According to GFN1-xTB (tight binding), SnZrNb2S8 (P3m1) (remark: doubtful: it relaxed to a cell whose proportions differ from the given one's by over 8%) has a unit cell volume of 211.8 Å³ and a number of formula units Z of 1.
According to DFT (PBEsol), SrLaAgSe3 (strontium lanthanum silver selenide) (C2/m) has a unit cell volume (Z = 4) of 646.9 Å³.
At the r²SCAN+rVV10 level, Cs6Li6Sc47In37Te96 (P-3m1) shows a unit cell volume (192 atoms) of 5850 Å³ and a volume per atom of 30.47 Å³.
At the MACE-MPA-0 (machine-learned potential) level, GeO2 (I41/amd) shows a unit cell volume of 130.1 Å³ and a number of formula units Z of 4.
According to r²SCAN+rVV10, KAu8Ga14 (P-3m1) has a unit cell volume of 460.5 Å³ and a number of atoms in the cell of 23.
According to PET-MAD-S 1.6 (machine-learned potential), Rb2AgCl7 (rubidium silver chloride) (C2/m) has a unit cell volume of 613.1 Å³, a number of formula units Z of 2 and a volume per atom of 30.66 Å³.
At the GFN1-xTB (tight binding) level, InB7P8 (Pmm2) shows a unit cell volume of 272.0 Å³, a number of atoms in the cell of 16 and a volume per atom of 17.00 Å³.
At the r2SCAN meta-GGA level, Ti6Sc2N (titanium scandium nitride) (P-3m1) shows a unit cell volume of 155.2 Å³, a number of formula units Z of 1 and a volume per atom of 17.24 Å³.
At the r2SCAN meta-GGA level, RuSi2 (ruthenium silicide) (P4/mmm) shows a unit cell volume of 42.78 Å³ and a number of formula units Z of 1.
At the r²SCAN+rVV10 level, C3I3N3 (R-3c) shows a unit cell volume (hexagonal axes, Z = 6) of 1161 Å³.
At the r2SCAN meta-GGA level, intermetallic YCu4Au8 (I4/mmm) shows a unit cell volume (Z = 2) of 432.4 Å³ and a volume per atom of 16.63 Å³.
At the r²SCAN+rVV10 level, antifluorite diberyllium carbide shows a unit cell volume of 80.52 Å³ and a number of formula units Z of 4.
According to BEEF-vdW, SnK2SeTe (P21/m) has a unit cell volume (10 atoms) of 418.7 Å³ and a volume per atom of 41.87 Å³.
At the DFT-LDA level, aluminum orthoniobate (F-43m) shows a unit cell volume (Z = 4) of 563.1 Å³.
At the r2SCAN meta-GGA level, L21 InAg2Y shows a unit cell volume of 336.1 Å³ and a number of formula units Z of 4.
At the SevenNet-0 (machine-learned potential) level, intermetallic AgAl (R-3m) shows a unit cell volume (hexagonal axes, Z = 3) of 101.7 Å³.
At the HSE06 hybrid DFT level, alpha-GeTe (R3m) shows a unit cell volume (hexagonal axes) of 166.2 Å³, a number of formula units Z of 3 and a volume per atom of 27.70 Å³.
At the r²SCAN+rVV10 level, intermetallic Sc3Ag2Ga4 (C2/m) shows a unit cell volume of 323.9 Å³ and a number of atoms in the cell of 18.
At the r2SCAN meta-GGA level, Ba3Si4P6 (P21/m) shows a unit cell volume (26 atoms) of 633.4 Å³ and a volume per atom of 24.36 Å³.
At the r2SCAN meta-GGA level, titanium monoarsenide (P63/mmc) shows a unit cell volume of 138.2 Å³ and a number of atoms in the cell of 8.
At the Stillinger-Weber (force field) level, Zn2Cd3Se3TeS (Cm) shows a unit cell volume of 521.6 Å³ and a number of formula units Z of 2.
According to Stillinger-Weber (force field), HgZn7Se7Te (P3m1) has a unit cell volume of 386.7 Å³, a number of formula units Z of 1 and a volume per atom of 24.17 Å³.
At the PBE+U level, VLi5O4F (Cm) shows a unit cell volume (22 atoms) of 207.0 Å³ and a volume per atom of 9.410 Å³.
According to DFT (PBEsol), YZnGa (P-6m2) has a unit cell volume of 58.29 Å³ and a number of atoms in the cell of 3.